Computed values

We ran r2SCAN on FePtP (#129) and found that its modulus of the Fe atomic spin moment with SO coupling is 1.66 Bohr magnetons.
We ran r2SCAN on La5CrPb3 (#189) and found that its modulus of the Cr atomic spin moment with SO coupling is 3.76 Bohr magnetons.
When CuIrF6 (#15) is calculated with r2SCAN+U, the modulus of the Cu atomic spin moment with SO coupling is 0.78 Bohr magnetons.
We ran r2SCAN on Co2NiIr (#10) and found that its modulus of the Ni atomic spin moment with SO coupling is 0.64 Bohr magnetons, its modulus of the Ir atomic spin moment with SO coupling is 0.56 Bohr magnetons and its total spin mag. moment incl. SO coupling is 4.96 μB per formula unit.
We ran r2SCAN+U on NaMn2Sb3O6 (#12) and found that its modulus of the Mn atomic spin moment with SO coupling is 4.19 Bohr magnetons.
We ran r2SCAN+rVV10 on RbLiOsCl6 (#149) and found that its modulus of the Os atomic spin moment with SO coupling is 1.10 Bohr magnetons and its total spin mag. moment incl. SO coupling is 1.86 μB per formula unit.
When Sc2MnPt9 (#123) is calculated with r2SCAN, the modulus of the Mn atomic spin moment with SO coupling is 4.12 Bohr magnetons and the total spin mag. moment incl. SO coupling is 4.59 μB per formula unit.